First-principles data

monoclinic Nb$_{2}$NiTe$_{6}$ (C2/m, #12) | r2SCAN+rVV10 | resistivity–mean free path product along the worst axis: 256 ×10⁻¹⁶ Ω m²
monoclinic Sc$_{8}$RuGa$_{2}$ (C2/m, #12) | r2SCAN | resistivity–mean free path product along the worst axis: 40.5 ×10⁻¹⁶ Ω m² | spin polarisation of the current: 5 %
BaZn2AlSn (I4mm) | r2SCAN | resistivity–mean free path product along the worst axis: 20.1 ×10⁻¹⁶ Ω m²
monoclinic Y$_{3}$Pd$_{2}$Si$_{4}$ (C2/m, #12) | r2SCAN | resistivity–mean free path product along the worst axis: 39.8 ×10⁻¹⁶ Ω m²